We ran r2SCAN+D3(BJ) on Ga2PAs [P3m1] and found that its cell volume V is 85.62 Å³ and its number of formula units Z is 1.
We ran DFT (PBEsol) on Ag1 Cd3 Nb5 Ta1 [Amm2, no. 38] and found that its volume of the conventional unit cell (Z = 2) is 364.9 Å³.
When NbTiIr6 [P-6m2] is calculated with r2SCAN meta-GGA, the cell volume (Z = 1) is 117.1 Å³.
When Ag1 Bi3 O6 [P2<sub>1</sub>/c, no. 14] is calculated with r2SCAN meta-GGA, the conventional cell volume is 296.6 Å³ and the number of formula units Z is 2.
When Au1 Ba1 Bi2 Pt1 [P2<sub>1</sub>/m, no. 11] is calculated with PET-OMAD-S (machine-learned potential), the unit-cell volume is 266.3 Å³, the number of formula units Z is 2 and the volume per atom is 26.63 Å³.
We ran r2SCAN meta-GGA on rock-salt HfC [Fm-3m, no. 225] and found that its unit-cell volume is 99.51 Å³, its number of formula units Z is 4 and its volume per atom is 12.44 Å³.
We ran MACE-MPA-0+D3(BJ) (machine-learned potential) on ordered Mg<sub>0.5</sub>Zn<sub>0.5</sub>O [R-3m, no. 166] and found that its volume of the conventional unit cell (hexagonal axes, 24 atoms) is 232.0 Å³.
When Ag2 Ca1 S2 [I4<sub>1</sub>/amd, no. 141] is calculated with r2SCAN meta-GGA, the unit-cell volume (Z = 4) is 432.7 Å³.
We ran r2SCAN meta-GGA on As1 Ni1 Se1 [P2<sub>1</sub>3, no. 198] and found that its unit cell volume (Z = 4) is 199.4 Å³.
When LuBi2O4Br [P4/mmm] is calculated with PET-OMAD-S (machine-learned potential), the unit cell volume is 135.1 Å³ and the number of atoms in the cell is 8.
When ordered In<sub>0.5</sub>Al<sub>0.5</sub>P<sub>0.5</sub>Sb<sub>0.5</sub> [Pm, no. 6] is calculated with revTPSS, the unit cell volume is 217.9 Å³ and the number of atoms in the cell is 8.
We ran DFT-LDA on ordered In<sub>0.5</sub>Al<sub>0.5</sub>Te [Pnma, no. 62] and found that its unit cell volume is 464.5 Å³ and its number of atoms in the cell is 16.
When ordered PbSe<sub>0.25</sub>S<sub>0.75</sub> [Pm-3m, no. 221] is calculated with r2SCAN+rVV10, the cell volume V (8 atoms) is 215.4 Å³.
We ran r2SCAN+rVV10 on As2 Cd1 Hg1 P2 [C2, no. 5] and found that its volume of the unit cell is 281.3 Å³ and its number of formula units Z is 2.
When F6 Mg1 W1 [Fm-3m, no. 225] is calculated with r2SCAN meta-GGA, the cell volume is 486.4 Å³ and the number of formula units Z is 4.
We ran HSE06+D3 on Xe [Fm-3m, no. 225] and found that its unit cell volume (4 atoms) is 288.0 Å³.
We ran PET-OMat-S (machine-learned potential) on WMn2Al [Fm-3m] and found that its cell volume V is 206.1 Å³ and its number of formula units Z is 4.
When Cr1 H5 K1 Rb1 [Pmmm, no. 47] is calculated with HISS (remark: not the ground state), the volume of the conventional unit cell is 135.4 Å³, the number of formula units Z is 1 and the volume per atom is 16.93 Å³.
We ran LAK on Br2 Cl4 Cs2 Sn1 [I4/mmm, no. 139] and found that its cell volume V (18 atoms) is 589.1 Å³.
When Cs2 Mg1 Pu2 Se6 [C2/m, no. 12] is calculated with r2SCAN+rVV10, the unit cell volume is 739.4 Å³ and the number of atoms in the cell is 22.
When TiLi [P4/nmm] is calculated with r2SCAN meta-GGA, the cell volume V is 75.36 Å³ and the number of atoms in the cell is 4.
When Cl2 H2 Si1 [Fdd2, no. 43] is calculated with r2SCAN+rVV10, the conventional cell volume (40 atoms) is 812.8 Å³.
We ran rev-vdW-DF2 on Cr1 Mo3 O12 [Pm, no. 6] and found that its volume of the conventional unit cell is 200.1 Å³, its number of formula units Z is 1 and its volume per atom is 12.51 Å³.
When vacancy-ordered double perovskite Cs<sub>2</sub>SnCl<sub>6</sub> is calculated with HSEsol, the unit cell volume is 1125 Å³, the number of atoms in the cell is 36 and the volume per atom is 31.24 Å³.
We ran r2SCAN meta-GGA on Ag4 F1 O1 [P2/m, no. 10] and found that its unit cell volume (6 atoms) is 87.30 Å³.
We ran DFT (PBEsol) on Ag1 Cu1 Sn1 [I4/mmm, no. 139] and found that its conventional cell volume is 214.1 Å³ and its number of atoms in the cell is 12.
When Al1 Pt1 Ta1 [F-43m, no. 216] is calculated with DFT (PBEsol), the conventional cell volume (Z = 4) is 217.1 Å³.
We ran DFT (PBE) on Nd2 S5 Sn1 [Pbam, no. 55] and found that its unit cell volume (Z = 2) is 357.8 Å³.
We ran DFT (PBEsol) on As3 Cu1 Pb2 [Cc, no. 9] and found that its unit cell volume is 648.2 Å³ and its number of atoms in the cell is 24.
When MnCo [Pm-3m] is calculated with MEAM (force field), the conventional cell volume is 22.77 Å³ and the number of atoms in the cell is 2.
We ran r2SCAN+rVV10 on Ba3 Br1 Nb1 O6 Sc1 [P4/nmm, no. 129] and found that its volume of the unit cell is 407.0 Å³, its number of formula units Z is 2 and its volume per atom is 16.96 Å³.
When S2 Sn1 [Fd-3m, no. 227] is calculated with DFT-LDA, the unit cell volume is 1092 Å³, the number of formula units Z is 16 and the volume per atom is 22.75 Å³.